{"formula": "Cu2MnZrO4", "sg": "Amm2", "xc": "PBEsol", "unit cell volume [Å³]": 200.0, "number of atoms in the cell": 16}
{"formula": "trigonal GST-147", "xc": "rev-vdW-DF2", "cell volume (Z = 1) [Å³]": 380.5}
{"formula": "HfTi2Nb2N5", "sg": "R3m", "xc": "SevenNet-0 (machine-learned potential)", "volume of the unit cell (hexagonal axes, 30 atoms) [Å³]": 318.7}
{"formula": "PbGeSe2", "sg": "Cm", "xc": "rev-vdW-DF2", "unit cell volume [Å³]": 230.9, "number of atoms in the cell": 8}
{"formula": "indium(III) arsenide", "sg": "C2/m", "xc": "LDA", "conventional cell volume (Z = 2) [Å³]": 85.66}
{"formula": "BiSb3", "sg": "P21/m", "xc": "r2SCAN", "volume of the unit cell (8 atoms) [Å³]": 265.7}
{"formula": "Li4BaN2", "sg": "I4_1/amd", "xc": "r2SCAN", "cell volume V (28 atoms) [Å³]": 414.4}
{"formula": "MgPd2Al2", "sg": "P-1", "xc": "SOGGA", "cell volume V [Å³]": 78.68, "number of atoms in the cell": 5}
{"formula": "Mn5Ni2Zn2Al", "sg": "C2/m", "xc": "r2SCAN", "unit-cell volume [Å³]": 269.6, "number of formula units Z": 2}
{"formula": "Ca3As2O6", "sg": "P21/c", "xc": "r2SCAN", "unit-cell volume (Z = 4) [Å³]": 678.0}
{"formula": "Rh2AlSi2", "sg": "P-3m1", "xc": "r2SCAN", "unit cell volume [Å³]": 71.70, "number of formula units Z": 1}
{"formula": "Ti3TaIr2O", "sg": "Fd-3m", "xc": "r2SCAN", "unit cell volume [Å³]": 1622, "number of atoms in the cell": 112, "volume per atom [Å³]": 14.48}
{"formula": "RbYS4", "sg": "P4/nbm", "xc": "r2SCAN", "cell volume V [Å³]": 292.6, "number of formula units Z": 2}
{"formula": "TiVCN", "sg": "R3m", "xc": "PBEsol", "unit cell volume (hexagonal axes, Z = 3) [Å³]": 108.7, "volume per atom [Å³]": 9.061}
{"formula": "SnBi", "sg": "I-4m2", "xc": "PBE", "unit-cell volume [Å³]": 126.5, "number of formula units Z": 2}
{"formula": "W2GeSi", "sg": "Fm-3m", "xc": "SCAN+rVV10", "volume of the unit cell [Å³]": 227.2, "number of formula units Z": 4}
{"formula": "KSmSe2", "sg": "R-3m", "xc": "MACE-MPA-0 (machine-learned potential)", "unit cell volume (hexagonal axes, 12 atoms) [Å³]": 372.7}
{"formula": "Nb2PtNi", "sg": "P4/mmm", "xc": "HSE06", "unit cell volume [Å³]": 59.99, "number of formula units Z": 1}
{"formula": "Fe3Al2B2", "sg": "Cmmm", "xc": "r2SCAN", "unit cell volume (Z = 2) [Å³]": 140.0, "volume per atom [Å³]": 10.00}
{"formula": "zirconium digermanide", "sg": "P2_1/m", "xc": "HISS+SOC", "unit cell volume (6 atoms) [Å³]": 107.3}
{"formula": "WReS4", "sg": "P-6m2", "xc": "rev-vdW-DF2", "volume of the conventional unit cell [Å³]": 107.0, "number of atoms in the cell": 6}
{"formula": "Y3Bi5O12", "sg": "I-43m", "xc": "r2SCAN", "unit cell volume (Z = 4) [Å³]": 1327}
{"formula": "K2HgSiSe4", "sg": "I-42m", "xc": "HSE06", "unit-cell volume (Z = 2) [Å³]": 449.9, "volume per atom [Å³]": 28.12}
{"formula": "AgCd2GaS4", "sg": "Pmn21", "xc": "PBEsol", "unit cell volume [Å³]": 365.3, "number of atoms in the cell": 16}